DFT results

[r2SCAN shifted to the HSE06 gap] KNaAgF₆ (space group C2): refractive index at long wavelengths = 1.63, electronic permittivity = 2.66, refractive index at 589 nm = 1.72, birefringence at long wavelengths = 0.067, birefringence at 589 nm = 0.122, onset of direct absorption at 1 per μm = 2.25 eV